WC gives TiNi$_{2}$ (space group Fd$\bar{3}$m, No. 227) an electronic DOS in a window of about ±0.2 eV centered on the Fermi energy of 1.337 states/eV per atom.
r2SCAN gives Hf$_{2}$MoAu (space group Fm$\bar{3}$m, No. 225) an electronic DOS in a window of about ±0.2 eV centered on the Fermi energy of 0.749 states/eV per atom, an average Fermi velocity of 4.074 10⁵ m/s, a direction-averaged ω$_{p}$ of 4.970 eV and a (ρλ)_avg over directions of 9.555 10⁻¹⁶ Ω m².
rev-vdW-DF2 predicts that RbReCl$_{6}$ (space group R$\bar{3}$, No. 148) has an electronic DOS in a window of about ±0.2 eV centered on the Fermi energy of 0.599 states/eV per atom, a spin polarisation of the electronic states near the Fermi level of 99.98 % and a largest local spin magnetic moment μ$_{spin}$ of 1.528 μ_B.
vdW-DF-cx predicts that RuPt (space group P4/mmm, No. 123) has an electronic DOS in a window of about ±0.2 eV centered on the Fermi energy of 1.399 states/eV per atom and an average Fermi velocity of 4.862 10⁵ m/s.
OFR2 predicts that TiWVC$_{3}$ (space group P3m1, No. 156) (+1% biaxial strain parallel to (10$\bar{1}$0), zero out-of-plane strain) has an electronic DOS in a window of about ±0.2 eV centered on the Fermi energy of 0.501 states/eV per atom.
HISS predicts that Mg3RuPd2InPb2 (space group Amm2) has an electronic DOS in a window of about ±0.2 eV centered on the Fermi energy of 0.360 states/eV per atom.
r2SCAN gives LaAgPb (space group P6$_{3}$mc, No. 186) an electronic DOS in a window of about ±0.2 eV centered on the Fermi energy of 0.170 states/eV per atom.
WC gives ZrTiZn (space group I4mm, No. 107) (fixed ZrTiAg cell) an electronic DOS in a window of about ±0.2 eV centered on the Fermi energy of 1.308 states/eV per atom and an average Fermi velocity of 2.320 10⁵ m/s.